## Be2TeS in I-42d
r²SCAN results
electron effective mass for density of states calculations: 0.55 m0
effective density of states for electrons at T = 300 K: 1e+19 per cm³
energy separation to the next conduction band: 0.00 eV
mh: 0.83 m0
hole DOS effective mass: 0.85 m0
Nv at 300 K: 2e+19 per cm³

## Cd3(CO3)(SeO3)(OH)2 in Pnma, No. 62
r2SCAN+rVV10 results
electron effective mass for density of states calculations: 0.98 m0
effective density of states for electrons at T = 300 K: 2.4e+19 per cm³
energy separation to the next conduction band: 0.64 eV
mh: 10 m0
hole DOS effective mass: 9.9 m0
Nv at 300 K: 7.8e+20 per cm³

## Sr7W4O19 in C2/m
r²SCAN results
electron effective mass for density of states calculations: 3.9 m0
effective density of states for electrons at T = 300 K: 2e+20 per cm³
energy separation to the next conduction band: 0.01 eV
mh: 12 m0
hole DOS effective mass: 10 m0
Nv at 300 K: 8.2e+20 per cm³

## LiPbGaF6 in P312, No. 149
r²SCAN results
electron effective mass for density of states calculations: 0.95 m0
effective density of states for electrons at T = 300 K: 2.3e+19 per cm³
energy separation to the next conduction band: 1.17 eV
mh: 1.2 m0
hole DOS effective mass: 1.9 m0
Nv at 300 K: 6.5e+19 per cm³

## Rb3TbY2S6 in C2/m, No. 12
r2SCAN+rVV10 results
electron effective mass for density of states calculations: 1.4 m0
effective density of states for electrons at T = 300 K: 4e+19 per cm³
energy separation to the next conduction band: 0.47 eV
mh: 0.94 m0
hole DOS effective mass: 1.8 m0
Nv at 300 K: 6e+19 per cm³

## MgCd2WO6 in P2_1/c, No. 14
r²SCAN results
electron effective mass for density of states calculations: 1.1 m0
effective density of states for electrons at T = 300 K: 2.7e+19 per cm³
energy separation to the next conduction band: 0.00 eV
mh: 3.7 m0
hole DOS effective mass: 3.9 m0
Nv at 300 K: 1.9e+20 per cm³

## LiAcOTe in P4/nmm, No. 129
r²SCAN results
electron effective mass for density of states calculations: 0.42 m0
effective density of states for electrons at T = 300 K: 6.9e+18 per cm³
energy separation to the next conduction band: 0.58 eV
mh: 0.65 m0
hole DOS effective mass: 2.7 m0
Nv at 300 K: 1.1e+20 per cm³

## FrOCN in Ima2
r²SCAN results
electron effective mass for density of states calculations: 0.48 m0
effective density of states for electrons at T = 300 K: 8.3e+18 per cm³
energy separation to the next conduction band: 1.89 eV
mh: 4.9 m0
hole DOS effective mass: 5.9 m0
Nv at 300 K: 3.6e+20 per cm³

## Zn2MnF6 in R3, No. 146
r2SCAN+U results
electron effective mass for density of states calculations: 0.31 m0
effective density of states for electrons at T = 300 K: 4.4e+18 per cm³
energy separation to the opposite-spin conduction band minimum: 0.33 eV
mh: 5.4 m0
hole DOS effective mass: 10 m0
Nv at 300 K: 8e+20 per cm³

## CaRh2O4 in Fd-3m
r²SCAN results
electron effective mass for density of states calculations: 3.5 m0
effective density of states for electrons at T = 300 K: 1.6e+20 per cm³
energy separation to the next conduction band: 0.00 eV
mh: 3.2 m0
hole DOS effective mass: 7.1 m0
Nv at 300 K: 4.7e+20 per cm³

## lutetium vanadate in P4/nbm, No. 125
r²SCAN results
electron effective mass for density of states calculations: 1.7 m0
effective density of states for electrons at T = 300 K: 5.7e+19 per cm³
energy separation to the next conduction band: 0.04 eV
mh: 3.9 m0
hole DOS effective mass: 7.7 m0
Nv at 300 K: 5.4e+20 per cm³

## BiV3O9 in C222_1, No. 20
r²SCAN results
electron effective mass for density of states calculations: 10 m0
effective density of states for electrons at T = 300 K: 8.5e+20 per cm³
energy separation to the next conduction band: 0.00 eV
mh: 3.3 m0
hole DOS effective mass: 6.3 m0
Nv at 300 K: 4e+20 per cm³

## Cs2RbRhF6 in Fm-3m, No. 225
r²SCAN results
electron effective mass for density of states calculations: 7.8 m0
effective density of states for electrons at T = 300 K: 5.5e+20 per cm³
energy separation to the next conduction band: 0.00 eV
mh: 42 m0
energy separation between the two highest valence bands: 0.00 eV

## strontium tungsten oxide in P2_1/c, No. 14
r²SCAN results
electron effective mass for density of states calculations: 2.2 m0
effective density of states for electrons at T = 300 K: 8e+19 per cm³
energy separation to the next conduction band: 0.04 eV
mh: 11 m0
hole DOS effective mass: 11 m0
Nv at 300 K: 9.3e+20 per cm³

## brown phase BaNd2CuO5
r²SCAN results
electron effective mass for density of states calculations: 11 m0
effective density of states for electrons at T = 300 K: 8.7e+20 per cm³
energy distance to the next-lowest conduction band with the same spin orientation: 0.00 eV
energy separation to the opposite-spin conduction band minimum: 0.84 eV
mh: 5.8 m0
hole DOS effective mass: 7.7 m0

## Zn2Fe(PO4)2·4H2O in P21/c
r2SCAN+U results
electron effective mass for density of states calculations: 0.32 m0
effective density of states for electrons at T = 300 K: 4.4e+18 per cm³
energy distance to the next-lowest conduction band with the same spin orientation: 0.66 eV
energy separation to the opposite-spin conduction band minimum: 0.07 eV
hole DOS effective mass: 20 m0
Nv at 300 K: 2.3e+21 per cm³

## Zn2SnGeP4 in I-4
r²SCAN results
electron effective mass for density of states calculations: 0.44 m0
effective density of states for electrons at T = 300 K: 7.4e+18 per cm³
energy separation to the next conduction band: 0.22 eV
mh: 0.41 m0
hole DOS effective mass: 1.4 m0
Nv at 300 K: 4e+19 per cm³

## Na2Zr(OH)6 in P-3, No. 147
r2SCAN+rVV10 results
electron effective mass for density of states calculations: 6.5 m0
effective density of states for electrons at T = 300 K: 4.2e+20 per cm³
energy separation to the next conduction band: 0.11 eV
mh: 3.3 m0
hole DOS effective mass: 8.8 m0
Nv at 300 K: 6.5e+20 per cm³

## cesium calcium orthophosphate in P2_1/m, No. 11
r²SCAN results
electron effective mass for density of states calculations: 0.51 m0
effective density of states for electrons at T = 300 K: 9.1e+18 per cm³
energy separation to the next conduction band: 0.74 eV
mh: 13 m0
hole DOS effective mass: 13 m0
Nv at 300 K: 1.1e+21 per cm³

## C13H17NO3SSe2 in P-1
r2SCAN+rVV10 results
electron effective mass for density of states calculations: 4.9 m0
effective density of states for electrons at T = 300 K: 2.8e+20 per cm³
energy separation to the next conduction band: 0.01 eV
hole DOS effective mass: 15 m0
Nv at 300 K: 1.4e+21 per cm³
energy separation between the two highest valence bands: 0.16 eV

## LiNpSn2Br8 in P2/m
r2SCAN+rVV10 results
electron effective mass for density of states calculations: 11 m0
effective density of states for electrons at T = 300 K: 9.1e+20 per cm³
energy distance to the next-lowest conduction band with the same spin orientation: 0.00 eV
energy separation to the opposite-spin conduction band minimum: 0.48 eV
mh: 7.3 m0
hole DOS effective mass: 3.5 m0

## C22H32N6O6 in P-1
r2SCAN+rVV10 results
electron effective mass for density of states calculations: 11 m0
effective density of states for electrons at T = 300 K: 8.9e+20 per cm³
energy separation to the next conduction band: 0.00 eV
mh: 14 m0
hole DOS effective mass: 11 m0
Nv at 300 K: 9e+20 per cm³

## Na3Tb2ScTe6 in C2/m, No. 12
r2SCAN+rVV10 results
electron effective mass for density of states calculations: 1.3 m0
effective density of states for electrons at T = 300 K: 3.8e+19 per cm³
energy separation to the next conduction band: 0.23 eV
mh: 0.48 m0
hole DOS effective mass: 0.98 m0
Nv at 300 K: 2.4e+19 per cm³

## Li2BaTiSe4 in I-42m, No. 121
r2SCAN+rVV10 results
electron effective mass for density of states calculations: 4.8 m0
effective density of states for electrons at T = 300 K: 2.7e+20 per cm³
energy separation to the next conduction band: 0.00 eV
mh: 0.80 m0
hole DOS effective mass: 0.75 m0
Nv at 300 K: 1.6e+19 per cm³